cubic perovskite barium cobaltite by r2SCAN+U -> heat of formation -1.78 eV/atom
AgCu2S2 (P-421m) by DFT (PBEsol) -> heat of formation -0.14 eV/atom